Calculated properties

| Formula | Symmetry | Theory | Result |
|---|---|---|---|
| hexagonal Ni3InSn2 | P6/mmm | HSE06 | cell volume V (6 atoms) 101.7 Å³ |
| Y5Al2Te2 | Cmce | r²SCAN | cell volume 987.1 Å³; number of atoms in the cell 36 |
| triclinic SnGeF6 | P1 | r2SCAN+rVV10 | unit cell volume 102.2 Å³; number of atoms in the cell 8; volume per atom 12.77 Å³ |
| trigonal ScAu2AgGa2 | P-3m1 | PBEsol | unit cell volume 103.0 Å³; number of atoms in the cell 6; volume per atom 17.16 Å³ |
| cubic MgYPdAg | F-43m | MACE-MPA-0 (machine-learned potential) | unit cell volume (Z = 4) 327.3 Å³ |
| monoclinic Sn5Se4 | P21/c | r2SCAN+rVV10 | unit cell volume (Z = 2) 518.9 Å³ |
| monoclinic Sc4TiVCo6 | C2/m | PBEsol | cell volume V 330.7 Å³; number of formula units Z 2 |
| ThP | Pm-3m | r²SCAN | unit cell volume 45.05 Å³; number of atoms in the cell 2 |
| orthorhombic PdNiGe2 | Pmn21 | PET-MAD-S 1.6 (machine-learned potential) | unit cell volume (Z = 2) 118.5 Å³ |
| tetragonal FePdP | P4/nmm | PET-OMat-S (machine-learned potential) | volume of the unit cell 77.50 Å³; number of atoms in the cell 6 |
| Ru2Ge3 | R-3c | PBEsol | unit cell volume (hexagonal axes) 500.9 Å³; number of atoms in the cell 30 |
| tetragonal Cu5AuZn4 | P4/mmm | r²SCAN | unit cell volume (10 atoms) 128.5 Å³ |